Calculated properties

Crystal; Space group; Functional; Remark; Result
thallium gallium aluminum arsenide Tl2Ga2AlAs5; R3m, rhombohedral; HSE06; -; "conventional cell volume (hexagonal axes, 30 atoms) 772.7 Å³; volume per atom 25.76 Å³"
sodium indium gold sulfide Na6InAuS4; R-3, rhombohedral; PBEsol; -; "cell volume V (hexagonal axes) 886.6 Å³; number of formula units Z 3"
Bi1 Sc1 Se2 Te1; R3m, rhombohedral; PBE+D3(BJ); -; "conventional cell volume (hexagonal axes) 408.7 Å³; number of atoms in the cell 15; volume per atom 27.24 Å³"
intermetallic Cu4Zn5; I4/mmm, tetragonal; r2SCAN; -; "unit cell volume 228.3 Å³; number of formula units Z 2"
strontium chromium arsenide SrCr2As2; P-3m1, trigonal; r2SCAN; -; "volume of the conventional unit cell 115.3 Å³; number of atoms in the cell 5"
Ge1 Si1 Zr1; Pm, monoclinic; r²SCAN+SOC; -; "unit cell volume 105.0 Å³; number of formula units Z 2; volume per atom 17.49 Å³"
erbium chloride ErCl3; C2/m, monoclinic; revPBE; it relaxed far from the starting structure; "cell volume 718.9 Å³; number of formula units Z 4; volume per atom 44.93 Å³"
palladium thallium fluoride PdTl2F6; P-3m1, trigonal; LDA; -; "cell volume (9 atoms) 128.3 Å³; volume per atom 14.26 Å³"
indium aluminum tin nitride InAlSn3N4; P3m1, trigonal; r²SCAN+rVV10; -; "unit-cell volume (9 atoms) 148.6 Å³; volume per atom 16.51 Å³"
Ti4N; Pm-3m; r2SCAN; -; "unit-cell volume 71.80 Å³; number of atoms in the cell 5"
intermetallic YAgZn2; Fm-3m, cubic; r²SCAN+SOC; -; "unit-cell volume 292.4 Å³; number of formula units Z 4"
europium iridium silicide Eu2Ir2Si; C2/c, monoclinic; r2SCAN; -; "unit cell volume 421.4 Å³; number of atoms in the cell 20"
silver indium iodide AgInI2; I4/mcm, tetragonal; r2SCAN; -; cell volume V (16 atoms) 542.6 Å³
manganese bromide MnBr2; P2/m, monoclinic; r²SCAN+rVV10; -; "unit cell volume 307.4 Å³; number of formula units Z 4; volume per atom 25.62 Å³"
infinite-layer LaNiO2; -; r²SCAN+U; -; unit cell volume (4 atoms) 53.00 Å³
In4Al2B2Sb3As5; Amm2; LDA; -; "unit cell volume 766.1 Å³; number of atoms in the cell 32; volume per atom 23.94 Å³"
intermetallic Hf3Ru2Au; P4/mmm, tetragonal; MACE-MPA-0 (machine-learned potential); -; "cell volume 108.3 Å³; number of formula units Z 1"
ordered Hf0.5Ti0.5Si; P21/m, monoclinic; r2SCAN; -; "volume of the conventional unit cell 127.2 Å³; number of atoms in the cell 8"
Ge2 Na2 S6 Zn1; Cc, monoclinic; HSEsol; -; "volume of the conventional unit cell 1006 Å³; number of atoms in the cell 44"
As1 In3 Sb2; P3m1, trigonal; SevenNet-l3i5 (machine-learned potential); -; "unit cell volume 205.7 Å³; number of atoms in the cell 6"
GaAlO3; P63/mmc; HSE06; -; "cell volume 94.80 Å³; number of atoms in the cell 10"
CdZnS2; P-4m2; Stillinger-Weber (force field); -; "conventional cell volume 88.63 Å³; number of formula units Z 1"
Mg2PbSe4; I-42m; LDA; -; "unit cell volume 377.4 Å³; number of formula units Z 2; volume per atom 26.96 Å³"
chalcopyrite CuGaS2; -; HSE06; -; "unit-cell volume 303.2 Å³; number of formula units Z 4"
cadmium mercury zinc selenide CdHg2Zn2Se5; R3m, rhombohedral; PET-OMAD-S (machine-learned potential); -; unit cell volume (hexagonal axes, 30 atoms) 780.5 Å³
intermetallic Mg3Rh2Zn4; C2/m, monoclinic; SevenNet-l3i5 (machine-learned potential); -; "unit cell volume 277.4 Å³; number of formula units Z 2"
Br1 Ca1 S2 Sb1; C2/m, monoclinic; r²SCAN+rVV10; -; conventional cell volume (Z = 4) 531.6 Å³
tantalum sulfide TaS2; R-3m, rhombohedral; HSE06+D3(BJ); -; "unit cell volume (hexagonal axes) 166.4 Å³; number of atoms in the cell 9"
intermetallic LaSnBi; Cmcm, orthorhombic; PBEsol; -; volume of the conventional unit cell (12 atoms) 360.5 Å³
211 MAX phase Nb2AlC; -; PET-OMAD-S (machine-learned potential); -; "cell volume (8 atoms) 114.7 Å³; volume per atom 14.34 Å³"
Ga1 O6 Pb2 Sb1; P4/mmm, tetragonal; SevenNet-l3i5 (machine-learned potential); -; "unit-cell volume 130.0 Å³; number of atoms in the cell 10"
GeTiO4; P-4m2; AM05; -; "volume of the conventional unit cell 58.85 Å³; number of formula units Z 1"